First-principles data

Task: estimate the r2SCAN with HSE06 band edges result for a magnesium self-interstitial in ZnMgS2 (P-4m2).
Answer: unpaired electrons (charge +2) 0.00, unpaired electrons (charge +1) 1 and unpaired electrons (charge 0) 0.00

Q: What does r2SCAN with HSE06 band edges give for antimony replacing tellurium in Y6TeO12 (R-3) (remark: further charges may be stable)?
A: The unpaired electrons (charge 0) is 1 and the unpaired electrons (charge -1) is 0.00.

Task: estimate the r2SCAN+rVV10 with HSE06 band edges result for tin replacing antimony in Ba5Sb4 (Cmce) (site 8f at 0 0.11 0.61) (remark: further charges may be stable).
Answer: unpaired electrons (charge 0) 1 and unpaired electrons (charge -1) 0.00

Task: estimate the r2SCAN with HSE06 band edges result for lithium replacing magnesium in huntite (CaMg3C4O12).
Answer: unpaired electrons (charge +1) 2, unpaired electrons (charge 0) 1 and unpaired electrons (charge -1) 0.00

Task: estimate the r2SCAN+rVV10 with HSE06 band edges result for antisite tellurium on the zinc sublattice in zinc telluride (P63mc) (site 2b at 1/3 2/3 0.75) (remark: further charges may be stable).
Answer: unpaired electrons (charge +2) 0.00, unpaired electrons (charge +1) 1, unpaired electrons (charge 0) 0.00 and unpaired electrons (charge -2) 0.00

Task: estimate the r2SCAN with HSE06 band edges result for oxygen replacing arsenic in wurtzite aluminum arsenide.
Answer: unpaired electrons (charge +1) 0.00, unpaired electrons (charge 0) 1 and unpaired electrons (charge -1) 0.00

Q: What does r2SCAN with HSE06 band edges give for Ba on Ag's site in BaAg2PdF6 (C2/m) (remark: further charges may be stable)?
A: The unpaired electrons (charge +1) is 0.00 and the unpaired electrons (charge 0) is 1.

Q: What does r2SCAN+rVV10 with HSE06 band edges give for fluorine replacing selenium in indium(III) selenide (Imm2) (site 2a at 0 0 0.28)?
A: The unpaired electrons (charge +1) is 0.00, the unpaired electrons (charge 0) is 1 and the unpaired electrons (charge -1) is 0.00.

Task: estimate the r2SCAN+rVV10 with HSE06 band edges result for sulfur replacing nitrogen in C28H16Cu2FeN12 (P-1) (site 2i at 0.2 0.79 0.02).
Answer: unpaired electrons (charge +1) 0.00, unpaired electrons (charge 0) 1 and unpaired electrons (charge -1) 0.00

Task: estimate the r2SCAN+rVV10 with HSE06 band edges result for Co on Mg's site in Mg3CdTe4 (P-4m2) (site 2f at 0.5 0.5 0.25).
Answer: unpaired electrons (charge +1) 4, unpaired electrons (charge 0) 3 and unpaired electrons (charge -1) 2

Q: What does r2SCAN with HSE06 band edges give for an oxygen monovacancy in Rb2CdSe2O6 (R-3m)?
A: The unpaired electrons (charge +2) is 0.00, the unpaired electrons (charge +1) is 1, the unpaired electrons (charge 0) is 0.00, the unpaired electrons (charge -1) is 1 and the unpaired electrons (charge -2) is 0.00.

Q: What does r2SCAN with HSE06 band edges give for aluminum replacing germanium in ScGeSbO6 (P42nm) (remark: further charges may be stable)?
A: The unpaired electrons (charge 0) is 1 and the unpaired electrons (charge -1) is 0.00.

Task: estimate the r2SCAN with HSE06 band edges result for a molybdenum self-interstitial in MoLa6O12 (R-3) (remark: further charges may be stable).
Answer: unpaired electrons (charge +6) 0.00, unpaired electrons (charge +5) 1, unpaired electrons (charge +3) 1 and unpaired electrons (charge +2) 2

Task: estimate the r2SCAN+rVV10 with HSE06 band edges result for iodine replacing tellurium in barium tritelluride (P-421m) (site 4e at 0.2 0.7 0.5) (remark: further charges may be stable).
Answer: unpaired electrons (charge +1) 0.00 and unpaired electrons (charge 0) 1

Q: What does r2SCAN with HSE06 band edges give for chromium at an interstitial site in tetragonal perovskite lead titanate (remark: further charges may be stable)?
A: The unpaired electrons (charge +6) is 2, the unpaired electrons (charge +4) is 2, the unpaired electrons (charge +3) is 3, the unpaired electrons (charge +2) is 4 and the unpaired electrons (charge 0) is 2.

Task: estimate the r2SCAN with HSE06 band edges result for a sulfur self-interstitial in strontium thiocyanate (C2/c).
Answer: unpaired electrons (charge +2) 0.00, unpaired electrons (charge +1) 1, unpaired electrons (charge 0) 0.00, unpaired electrons (charge -1) 1 and unpaired electrons (charge -2) 0.00